{"formula": "Li₂AuGa", "sg": "F4̄3m", "xc": "DFT-PBEsol", "lowest optical-branch frequency at the BZ center (negative for an imaginary mode) [cm-1]": 133.8, "average linear thermal expansion coefficient at 300 K [10⁻⁶/K]": 21.21, "thermodynamic Grüneisen parameter γ_th at 300 K": 1.729, "heat capacity at 300 K under constant pressure [J/(mol K)]": 92.60, "S_298.15 [J/(mol K)]": 124.48}